DFT results

Compound & Space group & Theory & Remark & Result \\
\hline
Nb$_{2}$Fe & I4/mcm, no. 140 & MACE-MPA-0 (machine-learned potential) & - & cell volume V (12 atoms) 189.6 Å³ \\
Co$_{3}$Cu & P4/mmm, no. 123 & PET-OMat-S (machine-learned potential) & - & cell volume (Z = 1) 44.46 Å³ \\
PtCu3 & P4/mmm & DFT-PBEsol & - & unit cell volume (4 atoms) 49.42 Å³ \\
Zn$_{2}$Al$_{2}$Se$_{5}$ & P-3m1, no. 164 & PBEsol+D3(BJ) & - & unit cell volume (Z = 1) 189.8 Å³; volume per atom 21.09 Å³ \\
Au$_{2}$SnTe$_{3}$ & Cmc2$_{1}$, no. 36 & HSE06+D3(BJ) & doubtful: the cells may differ in a second way, such as a distortion that only some of them made, so their differences needn't come from the stated change & volume of the conventional unit cell 740.6 Å³; number of formula units Z 4; volume per atom 30.86 Å³ \\
BaPb$_{2}$Ti$_{2}$O$_{7}$ & Imm2, no. 44 & DFT (r2SCAN) & - & volume of the unit cell 339.8 Å³; number of formula units Z 2; volume per atom 14.16 Å³ \\
PdNiAg$_{2}$ & Pmmm, no. 47 & DFT-PBEsol & - & volume of the conventional unit cell (Z = 1) 58.53 Å³; volume per atom 14.63 Å³ \\
Rb$_{2}$HgGeSe$_{4}$ & I-4, no. 82 & DFT (r2SCAN) & - & volume of the unit cell 520.7 Å³; number of formula units Z 2 \\
TiAl$_{2}$ & Fm-3m, no. 225 & DFT-PBE & - & cell volume (12 atoms) 239.3 Å³; volume per atom 19.94 Å³ \\
Ga$_{4}$Te$_{2}$SeS & Pm, no. 6 & PBE+D3(BJ) & - & volume of the unit cell 211.7 Å³; number of formula units Z 1; volume per atom 26.46 Å³ \\
GeSn$_{6}$C & Pm, no. 6 & DFT-PBEsol & - & unit cell volume (8 atoms) 221.6 Å³ \\
thortveitite (scandium disilicate) & - & DFT-PBEsol & - & unit cell volume (22 atoms) 253.0 Å³ \\
Ba$_{2}$CoCuN$_{2}$ & Pmmm, no. 47 & PET-OMat-S (machine-learned potential) & - & cell volume 116.6 Å³; number of formula units Z 1 \\
InAl$_{2}$GaPAs$_{3}$ & Pm, no. 6 & DFT-PBEsol & - & conventional cell volume 186.7 Å³; number of formula units Z 1 \\
Ti$_{5}$N$_{6}$ & P3, no. 143 & revTPSS & - & volume of the unit cell (Z = 7) 782.3 Å³; volume per atom 10.16 Å³ \\
zinc-blende gallium bismuthide & - & DFT-PBE & - & cell volume V 268.6 Å³; number of atoms in the cell 8; volume per atom 33.58 Å³ \\
Ag12InSn2 & I4/m & PET-OMat-S (machine-learned potential) & - & unit cell volume 570.0 Å³; number of atoms in the cell 30; volume per atom 19.00 Å³ \\
AlRu$_{2}$O$_{6}$ & P4$_{2}$/mnm, no. 136 & DFT (r2SCAN) & - & unit-cell volume (Z = 2) 179.5 Å³ \\
Zr2TaSi2 & P4/mbm & vdW-DF-cx & - & unit-cell volume 173.7 Å³; number of formula units Z 2 \\
NbVW$_{2}$Ti$_{4}$C$_{8}$ & C2/m, no. 12 & DFT (r2SCAN) & - & volume of the conventional unit cell (Z = 2) 326.2 Å³ \\
C$_{10}$H$_{6}$BrN$_{3}$S & P-1, no. 2 & r2SCAN+rVV10 & - & conventional cell volume (Z = 2) 489.7 Å³ \\
Si$_{3}$GeO$_{8}$ & P-4m2, no. 115 & MACE-MPA-0 (machine-learned potential) & - & conventional cell volume 218.7 Å³; number of formula units Z 1; volume per atom 18.22 Å³ \\
YGe$_{2}$ & I4/mmm, no. 139 & HSE03 & - & conventional cell volume (Z = 2) 139.0 Å³ \\
Sr$_{2}$In$_{2}$O$_{5}$ & C2/m, no. 12 & r2SCAN+rVV10 & - & volume of the conventional unit cell 263.8 Å³; number of atoms in the cell 18 \\
Cd$_{4}$ZnS$_{2}$Te$_{3}$ & R3m, no. 160 & r2SCAN+rVV10 & - & unit cell volume (hexagonal axes, 30 atoms) 877.7 Å³; volume per atom 29.26 Å³ \\
TiNbCo$_{4}$Al$_{2}$ & Pmm2, no. 25 & DFT-PBEsol & - & unit-cell volume (8 atoms) 100.2 Å³ \\
Pb$_{6}$STe$_{5}$ & C2/m, no. 12 & DFT-PBEsol & - & volume of the conventional unit cell (Z = 2) 768.1 Å³; volume per atom 32.00 Å³ \\
Hf$_{2}$N$_{2}$Se & C2/m, no. 12 & DFT-PBEsol & - & volume of the unit cell (10 atoms) 146.9 Å³ \\
scandium monotelluride & P6$_{3}$/mmc, no. 194 & DFT (r2SCAN) & - & conventional cell volume 203.1 Å³; number of atoms in the cell 8 \\
SnBiSbS$_{4}$ & R3m, no. 160 & rVV10 & - & unit cell volume (hexagonal axes, Z = 3) 543.6 Å³ \\
InGaTe$_{2}$ & Cm, no. 8 & hybrid DFT (HSE06) & - & volume of the unit cell 516.3 Å³; number of formula units Z 4; volume per atom 32.27 Å³ \\
silver chloride & P6$_{3}$/mmc, no. 194 & DFT-PBE & - & cell volume 107.0 Å³; number of formula units Z 2 \\